Simulation summary

[optB88-vdW] NaCl-type ScC: cell volume V (Z = 4) = 102.1 Å³, volume per atom = 12.76 Å³
[OFR2] TaAu3Zn2 intermetallic (P4/mmm, #123): cell volume V = 95.76 Å³, number of atoms in the cell = 6
[PBEsol] Ag2MnSnS4 (silver manganese tin sulfide) (I-42m, #121): cell volume V = 361.2 Å³, number of atoms in the cell = 16, volume per atom = 22.57 Å³
[HSE06] Ti4RuPtSi4 (titanium ruthenium platinum silicide) (C2/m, #12): cell volume V = 293.3 Å³, number of formula units Z = 2, volume per atom = 14.67 Å³
[LDA] Zn2AsBr (R3m, #160): cell volume V (hexagonal axes, Z = 3) = 282.1 Å³
[r²SCAN+U] Ni8InSn8O3(BO3)15 (R3, #146): cell volume V (hexagonal axes) = 2321 Å³, number of formula units Z = 3
[PET-MAD (a learned potential that was trained on r²SCAN), at its own relaxed structure and not DFT's] Hf2Au (I4/mmm): cell volume V (6 atoms) = 121.5 Å³, volume per atom = 20.25 Å³
[PBEsol] BaSnZr2O6 (barium tin zirconium oxide) (P4/mmm, #123): cell volume V = 143.6 Å³, number of atoms in the cell = 10, volume per atom = 14.36 Å³